DFT-PBE predicts that tetragonal Ta2WRuOs4B2 (space group #127) has a unit cell volume of 270.0 Å³ and a number of formula units Z of 2. PET-OMat-S (machine-learned potential) predicts that rhombohedral LuScB2O6 (space group #148) has a cell volume V (hexagonal axes) of 323.8 Å³ and a number of formula units Z of 3. PET-OMAD-S (machine-learned potential) predicts that trigonal ScAlN2 (space group #156) has a cell volume V (12 atoms) of 146.9 Å³ and a volume per atom of 12.24 Å³. DFT-HSE06 gives SrPt2As (space group I-42d) a unit-cell volume of 424.0 Å³ and a number of formula units Z of 4. SevenNet-l3i5+D3(BJ) (machine-learned potential) predicts that triclinic RbLiSnBr3Cl3 (space group #1) has a unit cell volume (9 atoms) of 279.6 Å³. MACE-MPA-0 (machine-learned potential) predicts that Ga4SbP3 (space group P-43m) has a unit cell volume of 183.0 Å³ and a number of atoms in the cell of 8. PBE+D3(BJ) predicts that pilsenite (Bi4Te3) has a cell volume (hexagonal axes) of 710.8 Å³, a number of atoms in the cell of 21 and a volume per atom of 33.85 Å³. PET-OMat-S (machine-learned potential) gives Y3In3Si (space group Imm2) a unit cell volume (14 atoms) of 363.2 Å³ and a volume per atom of 25.94 Å³.